Calculated properties

When Hf3 Ni1 Si4 [Pm] is calculated with PBEsol, the unit-cell volume is 126.3 Å³ and the number of formula units Z is 1.
We ran r2SCAN on Ge1 Mn1 Zn1 [P-62m] and found that its volume of the unit cell (9 atoms) is 144.6 Å³.
We ran r2SCAN+rVV10 on Cr1 Ga1 V1 Zr1 [F-43m] and found that its volume of the unit cell is 259.4 Å³ and its number of formula units Z is 4.
We ran PET-OMat-S (machine-learned potential) on Sr3CaPd4Cu2Ge6 [Cm] and found that its unit cell volume is 674.2 Å³ and its number of formula units Z is 2.